DFT results

| Crystal | Space group | System | Method | Calculated lowest direct band-gap energy E_dir [eV] |
|---|---|---|---|---|
| Si3Sn | P-4m2 | -2.4% uniaxial strain along [100] | HSE06 | 0.794 |
| Al2BAs3 | P3m1 | - | HSE06 | 1.115 |